Simulation summary

r2SCAN run on AlInPt2Mg4 in P-6m2, (11-20) slab, film thickness 11.2 Å finished: density of states within about 0.2 eV of the Fermi level = 0.478 states/eV per atom